Formula  Symmetry  Method  Unit cell volume [Å³]  Number of atoms in the cell
zinc silicon nitride (ZnSiN2)  P-6m2, no. 187  LDA  44.78  4